{"compound": "rhombohedral Ag2Cr3TaS8", "space_group": "R-3m", "method": "r2SCAN", "net moment [μB/formula unit]": 0.00}
{"compound": "tetragonal NaMnAlAs2", "space_group": "P-4m2", "method": "r2SCAN", "total magnetic moment [μB per formula unit]": 0.00}
{"compound": "Zn2Pt2SnO8", "space_group": "Pm", "method": "r2SCAN", "total magnetic moment per formula unit [μB]": 0.00}
{"compound": "orthorhombic CaCuO2", "space_group": "Cmcm", "method": "r2SCAN+U", "net moment [μB/formula unit]": 0.00}
{"compound": "BaSrCo4O8", "space_group": "P-31m", "method": "LDA", "remark": "not the ground state", "total spin moment [μB/formula unit]": 7.21}
{"compound": "tetragonal Mn2AuGa", "space_group": "P4/mmm", "method": "PBE", "magnetic moment [μB/formula unit]": 0.00}
{"compound": "cubic LiCu3S2", "space_group": "Pn-3m", "method": "r2SCAN", "total spin moment per formula unit [μB]": 0.00}
{"compound": "rhombohedral YCd2SbO6", "space_group": "R3", "method": "HSE06", "magnetic moment [μB per formula unit]": 0.00}